Formula, Space group, Functional, Result
Ag3Ru(NH3)6(CN)6·2H2O, P-1, r2SCAN+rVV10, energy above hull 163 meV/atom; cohesive energy 4.04 eV/atom; density 2.55 g/cm³
TlPu2Cl6, "C2/m, monoclinic", r2SCAN+U, net magnetic moment 1.22 μB per atom